DFT results

Compound & Space group & System & Method & Remark & Result \\
\hline
rhombohedral Nb₂V₃Fe & R3̄m, No. 166 & - & DFT-r2SCAN & - & volume per atom 14.5 A^3/atom \\
pyrochlore Eu₂Sn₂O₇ & - & - & DFT-r2SCAN & - & rigidity modulus 93.8 GPa; E-modulus 239 GPa; negative ratio of transverse to axial strain 0.27; ρ 7.48 g/cc; bulk modulus 175 GPa; elastic anisotropy index Aᵁ 0.00 \\
orthorhombic C₅H₉O₄PS & Pna2₁, No. 33 & - & DFT-HSE06 & - & calculated Eg^dir 6.79 eV; calculated band gap in the presence of spin-orbit coupling 6.76 eV \\
monoclinic Ag₃MnO₄ & C2/c, No. 15 & - & r2SCAN+U & - & me* 1.80 mₑ \\
trigonal Ti₂SiGe₃ & P3m1, No. 156 & - & DFT-HSE06 & - & volume per atom 23.7 A^3/atom \\
BaSrCdAsP & Cmc21 & - & r2SCAN+rVV10 & - & hull distance 4 meV atom⁻¹; cohesive energy 3.57 eV/atom; ρ 5.07 g/cc \\
tetragonal Y₂RuCu & P4/mmm, No. 123 & - & DFT-r2SCAN & metallic, and in good metals electrons carry most of the heat & ratio of bulk to shear moduli (K/G) 2.32; longitudinal elastic wave velocity (vl) 4.50 km/s; transverse sound velocity 2.36 km/s; average sound velocity 2.63 km/s; TD 288 K; theoretical minimum κL 0.69 W/m·K \\
barite (BaSO₄) & - & at 300 K & DFT-r2SCAN & - & CV 1.93 MJ/(m³ K) \\
trigonal Al₂O (011̄1) surface & P3̄m1, No. 164 & - & r2SCAN+rVV10 & - & E_surf 1.25 J/m² \\
amorphous Al52B48 oxynitride with 24% N & - & - & r2SCAN+rVV10 & a learned potential made the glass & harmonic vibrational heat capacity per unit mass at 100 K 0.242 J g⁻¹ K⁻¹; harmonic vibrational heat capacity per unit mass at 150 K 0.414 J g⁻¹ K⁻¹; harmonic vibrational heat capacity per unit mass at 200 K 0.571 J g⁻¹ K⁻¹; harmonic vibrational heat capacity per unit mass at 250 K 0.707 J g⁻¹ K⁻¹; harmonic vibrational heat capacity per unit mass at room temperature 0.821 J g⁻¹ K⁻¹; harmonic vibrational heat capacity per unit mass at 400 K 0.993 J g⁻¹ K⁻¹ \\
monoclinic HfZrCo₂Sb₂ & Pm, No. 6 & - & DFT-r2SCAN & - & hydrostatic pressure coefficient of the energy gap 5.0 meV/GPa; calculated ∂Eg/∂(ln V) -0.74 eV; calculated volume deformation potential of the minimum direct band gap -0.88 eV; bulk modulus 149 GPa \\
K4Ac3US8 & R-3m & - & r2SCAN+rVV10 & - & separation of the two highest valence bands in the VBM spin channel 0.00 eV \\
trigonal PdIr₂O₆ & P321, No. 150 & - & r2SCAN shifted to the HSE06 gap & - & n∞ 4.33; electronic part of the relative permittivity (εel) 18.8; n(589 nm) 3.80; long-wavelength refractive-index anisotropy 0.236; birefringence at a wavelength of 589 nm 0.496; photon energy at which the direct absorption coefficient reaches 1 μm⁻¹ 1.13 eV \\
monoclinic Ba₄Mg₃Au₂ & C2/m, No. 12 & - & DFT-r2SCAN & - & hull distance 53 meV atom⁻¹; cohesive energy 2.61 eV/atom; ρ 5.19 g/cc; SOC-corrected formation energy -0.375 eV/atom \\
tetragonal Ti₂Pt₂InBi & I4̄2d, No. 122 & negative charge carriers (e⁻) & r2SCAN+SOC & The undoped crystal's own electrons and holes change the coefficient by 10 μV/K or more up to 10¹⁸ per cm³ at 600 K and up to 10²⁰ at 900 K, and the second set's often at heavier doping and lower temperature too. Those values, of which some even have their sign reversed, hang on the gap, and on giving electrons and holes the same relaxation time & Seebeck coefficient α for a doping density of 1e+18/cm³ at 600 K -598 uV/K; Seebeck coefficient α for a doping density of 1e+19/cm³ at 600 K -581 uV/K; Seebeck coefficient α for a doping density of 1e+20/cm³ at 600 K -385 uV/K; Seebeck coefficient α for a doping density of 1e+21/cm³ at 600 K -193 uV/K \\
Y on top of GaP(100) & - & - & r2SCAN with HSE06 band edges & this method failed a lab check: a barrier's change between two contacts on one III–V crystal; this method failed a lab check: a barrier's change between two nitrides or other such compounds on Si or Ge & n-type Schottky barrier height 0.79 eV; p-type Schottky barrier height 1.44 eV \\
tetragonal Y₂Ti₂O₅Te₂ & I4/mmm, No. 139 & - & r2SCAN+rVV10 & - & principal EFG component Vzz at the Y site 4.27 ×10²¹ V/m²; quadrupole asymmetry parameter for yttrium 0.00; principal EFG component Vzz at the Ti site 2.78 ×10²¹ V/m²; quadrupole asymmetry parameter for titanium 0.00; magnitude of the Ti quadrupole coupling constant 16.6 MHz; highest nuclear quadrupole resonance frequency of titanium 3.56 MHz \\
Sc2Ge2O7 & Fd-3m & holes & r2SCAN+SOC & - & Seebeck coefficient α for a doping density of 1e+18/cm³ at 900 K 857 uV/K; Seebeck coefficient α for a doping density of 1e+19/cm³ at 900 K 659 uV/K; Seebeck coefficient α for a doping density of 1e+20/cm³ at 900 K 461 uV/K; Seebeck coefficient α for a doping density of 1e+21/cm³ at 900 K 262 uV/K \\
monoclinic AuP₂ & C2/c, No. 15 & - & r2SCAN+rVV10 & - & net magnetic moment μ 0.00 μB per atom \\
rhombohedral Lu₂SbBi & R3̄m, No. 166 & - & AM05 & - & D(E) averaged from about 0.4 eV below to about 0.4 eV above EF 0.174 states/eV per atom \\
orthorhombic RuC₄O₄ & Ibam, No. 72 & - & r2SCAN+rVV10 shifted to the HSE06 gap & - & refractive index at 589 nm for light polarized along a 2.19; b-axis refractive index at 589 nm 2.19; refractive index at 589 nm for light polarized along c 2.25 \\
monoclinic Cr₅S₈ & C2/m, No. 12 & - & r2SCAN+DMFT at 600 K with a fixed double counting, paramagnetic, with an assumed rate for phonons & - & DMFT resistivity at 600 K 644 μΩ-cm; DMFT Seebeck coefficient at 600 K 69.8 uV/K \\
orthorhombic SrAu₂GaSn & Imm2, No. 44 & - & HSE03 & - & lowest Γ-point phonon frequency excluding acoustic modes (imaginary reported as negative) 40.96 cm-1 \\
Y2HfP3 & I4/mmm & - & DFT-r2SCAN & - & calculated band gap in the presence of spin-orbit coupling 0.00 eV \\